Calculated properties

Compound; Symmetry; Method; Result
tetragonal YIr2Al2; P4/nmm, No. 129; r²SCAN; "E above hull 35 meV per atom; cohesive energy 6.10 eV per atom; D(EF) 0.41 per eV per atom; γ_band 4.85 mJ/(mol K²); volumetric mass density 9.82 g/cm3; SOC-corrected formation energy -0.971 eV per atom"
tetragonal CrRu2; I4/mmm, No. 139; PBEsol+DMFT; electronic specific heat coefficient Cel/T 13.638 mJ/(mol K²)
tetragonal NbIr4Al3; P4/mmm, No. 123; r²SCAN; "E above hull 0.0 meV per atom; cohesive energy 6.69 eV per atom; D(EF) 0.22 per eV per atom; γ_band 4.08 mJ/(mol K²); volumetric mass density 13.97 g/cm3; SOC-corrected formation energy -0.950 eV per atom"
tetragonal Fe3Rh12Ga; P4/mmm, No. 123; r²SCAN; "E above hull 47 meV per atom; cohesive energy 5.29 eV per atom; D(EF) 0.82 per eV per atom; γ_band 31.0 mJ/(mol K²); volumetric mass density 11.29 g/cm3"